First-principles data

compound & symmetry & case & method & remark & result \\
\hline
HfZrMoNi & F-43m & - & r²SCAN & - & reflectivity at 450 nm 50 %; reflectivity at 550 nm 53 %; reflectivity at 633 nm 58 %; reflectivity at 650 nm 60 % \\
orthorhombic MgGaAlO$_4$ & Imma & - & GGA-PBEsol & - & lowest q = 0 optical phonon frequency ν$_{opt}$ (minus sign if imaginary) 152.9 1/cm \\
triclinic BaCo$_2$SnN$_2$ & P$\bar{1}$ & - & r²SCAN & the magnetic order is undecided & magnetization M 0.6 μB/atom \\
bilayer PtTe$_2$ & - & - & r2SCAN+rVV10 & - & normal stiffness 91.4 GPa/nm; tangential stiffness 64.1 GPa/nm; z$_{min}$(upper-layer nuclei) − z$_{max}$(lower-layer nuclei) 2.611 Å \\
tetragonal Sc$_2$AlN$_3$ & I4/mmm & +2.25% [001] uniaxial strain & GGA-PBEsol & - & calculated direct gap E$_g$,dir 0.305 eV \\
tetragonal LaOF & P4/nmm & - & r²SCAN & - & electron Fröhlich coupling constant 7.38; hole Fröhlich parameter α$_h$ 5.63; mean longitudinal optical phonon energy 60 meV \\
rhombohedral Cs$_3$K$_3$HgCl$_8$ & R$\bar{3}$m & - & r2SCAN+rVV10 shifted to the HSE06 gap & - & long-wavelength limit of the optical refractive index n$_∞$ 1.60; high-frequency dielectric constant ε$_∞$ 2.57; n at 589 nm 1.63; long-wavelength birefringence 0.005; birefringence Δn at 589 nm 0.005; V$_d$ 35 \\
Ag5Al2F12 & C2/m & - & r²SCAN & - & elastic constant C$_{44}$ 5.2 GPa; elastic constant C$_{55}$ 7.5 GPa; elastic constant C$_{66}$ 12.1 GPa; elastic constant C$_{15}$ 15.8 GPa; elastic constant C$_{25}$ 6.6 GPa; elastic constant C$_{35}$ -0.2 GPa \\